Simulation summary

| Crystal | Symmetry | Functional | Remark | Result |
|---|---|---|---|---|
| CuCo2O4 | I4_1/amd | DFT (r2SCAN) | - | largest atomic moment 0.52 μB; magnetisation 0.00 T; lead of parallel spins over the best other order -9 meV per magnetic atom |
| Cs2AgAs2O7 | Imm2 | DFT (r2SCAN) | - | largest atomic moment 0.42 μB; magnetisation 0.00 T |
| RbNaFe2O4 | P2_1 | DFT (PBE) | - | largest atomic moment 3.19 μB; magnetisation 0.00 T; lead of parallel spins over the best other order -684.6 meV per magnetic atom |
| PaUTi | P63/mmc | DFT (r2SCAN) | - | largest atomic moment 1.30 μB; magnetisation 0.00 T; size of the spin polarisation at Fermi level 0.0 %; lead of parallel spins over the best other order -73 meV per magnetic atom |
| Na4CuO4 | Cmcm | DFT (r2SCAN) | - | largest atomic moment 1.07 μB; magnetisation 0.00 T; lead of parallel spins over the best other order -18 meV per magnetic atom |
| ZrCo2Be | Fm-3m | DFT (r2SCAN) | - | largest atomic moment 1.03 μB; magnetisation 0.00 T; size of the spin polarisation at Fermi level 0.0 %; lead of parallel spins over the best other order -34 meV per magnetic atom |
| TiFeCo2 | P4/mmm | DFT (r2SCAN) | - | largest atomic moment 3.14 μB; magnetisation 1.35 T; size of the spin polarisation at Fermi level 37 %; lead of parallel spins over the best other order 30 meV per magnetic atom |
| Cu2Mn2GeS5 | C2 | DFT (r2SCAN) | - | largest atomic moment 4.03 μB; magnetisation 0.00 T; lead of parallel spins over the best other order -101.7 meV per magnetic atom |
| Ti5Mn10Al27Pb5 | P4mm | DFT (r2SCAN) | the magnetic order is undecided | largest atomic moment 2.93 μB; magnetisation 0.08 T; size of the spin polarisation at Fermi level 6 %; lead of parallel spins over the best other order -2 meV per magnetic atom |
| Ba2Mn2PdSb4 | P4mm | DFT (r2SCAN) | - | largest atomic moment 4.21 μB; magnetisation 0.00 T; size of the spin polarisation at Fermi level 0.0 %; lead of parallel spins over the best other order -234.4 meV per magnetic atom |
| Tl2MnGeTe4 | I-42m | DFT (r2SCAN) | - | largest atomic moment 4.39 μB; magnetisation 0.00 T; lead of parallel spins over the best other order -17 meV per magnetic atom |
| K2NiBr2Cl2 | I4/mmm | r2SCAN+rVV10 | - | largest atomic moment 1.51 μB; magnetisation 0.00 T; lead of parallel spins over the best other order -166 meV per magnetic atom |
| Sr2HfReO6 | P21/c | DFT (r2SCAN) | - | largest atomic moment 0.95 μB; magnetisation 0.18 T |
| Li2V3O7 | P1 | DFT (r2SCAN) | - | largest atomic moment 0.79 μB; magnetisation 0.00 T; lead of parallel spins over the best other order -8 meV per magnetic atom |
| C15 HfZn2 | - | DFT (PBE) | - | largest atomic moment 0.43 μB; magnetisation 0.18 T; size of the spin polarisation at Fermi level 38 %; lead of parallel spins over the best other order 15 meV per magnetic atom |
| CrV2O4 | I41md | DFT (r2SCAN) | - | largest atomic moment 2.30 μB; magnetisation 0.00 T |
| Hg2NiWO6 | R3 | DFT (r2SCAN) | - | largest atomic moment 1.61 μB; magnetisation 0.08 T; lead of parallel spins over the best other order 0.0 meV per magnetic atom |
| KRh2S2 | I4/mmm | DFT (r2SCAN) | the magnetic order is undecided | largest atomic moment 0.54 μB; magnetisation 0.17 T; size of the spin polarisation at Fermi level 41 %; lead of parallel spins over the best other order 1 meV per magnetic atom |
| CsCl-type LaCd | Pm-3m | DFT (r2SCAN) | - | largest atomic moment 0.21 μB; magnetisation 0.09 T; size of the spin polarisation at Fermi level 33 %; lead of parallel spins over the best other order 14 meV per magnetic atom |
| MnCr2WO8 | Immm | r2SCAN+U | - | largest atomic moment 2.53 μB; magnetisation 0.00 T; lead of parallel spins over the best other order -21 meV per magnetic atom |
| CaEu2(BO3)2 | R-3m | DFT (r2SCAN) | - | largest atomic moment 6.81 μB; magnetisation 1.16 T; lead of parallel spins over the best other order 1 meV per magnetic atom |
| TiMnFeSi | F-43m | DFT (r2SCAN) | - | largest atomic moment 0.83 μB; magnetisation 0.25 T; size of the spin polarisation at Fermi level 98 %; lead of parallel spins over the best other order 32 meV per magnetic atom |
| CrSb3 | Im-3 | r2SCAN+rVV10 | - | largest atomic moment 2.97 μB; magnetisation 0.33 T; size of the spin polarisation at Fermi level 93 %; lead of parallel spins over the best other order 6 meV per magnetic atom |
| Ba2EuTaO6 | R-3 | DFT (r2SCAN) | - | largest atomic moment 5.92 μB; magnetisation 0.45 T; lead of parallel spins over the best other order 2 meV per magnetic atom |
| RbCrClF2 | Cmcm | r2SCAN+U | - | largest atomic moment 3.09 μB; magnetisation 0.00 T; lead of parallel spins over the best other order -42 meV per magnetic atom |
| Cu2CoO3 | Cmc2_1 | DFT (r2SCAN) | - | largest atomic moment 2.56 μB; magnetisation 0.00 T; size of the spin polarisation at Fermi level 0.0 %; lead of parallel spins over the best other order -4.2 meV per magnetic atom |
| CuMnF4 | Pc | r2SCAN+U | - | largest atomic moment 4.21 μB; magnetisation 0.67 T; lead of parallel spins over the best other order -39 meV per magnetic atom |
| LiMnSe2 | P-6m2 | DFT (r2SCAN) | - | largest atomic moment 4.07 μB; magnetisation 0.55 T; size of the spin polarisation at Fermi level 58 %; lead of parallel spins over the best other order 37 meV per magnetic atom |
| Ca2CoMnO6 | P2_1/c | r2SCAN+U | - | largest atomic moment 2.64 μB; magnetisation 0.45 T; lead of parallel spins over the best other order 4 meV per magnetic atom |
| RbRh2Te2 | I4/mmm | r2SCAN+rVV10 | the magnetic order is undecided | largest atomic moment 0.34 μB; magnetisation 0.07 T; size of the spin polarisation at Fermi level 22 %; lead of parallel spins over the best other order 0.1 meV per magnetic atom |
| HfFe4Co | F-43m | DFT (r2SCAN) | - | largest atomic moment 2.57 μB; magnetisation 1.61 T; size of the spin polarisation at Fermi level 60 %; lead of parallel spins over the best other order 160.2 meV per magnetic atom |
| EuYAl2O6 | Pmn2_1 | DFT (r2SCAN) | - | largest atomic moment 5.97 μB; magnetisation 0.68 T; lead of parallel spins over the best other order 4 meV per magnetic atom |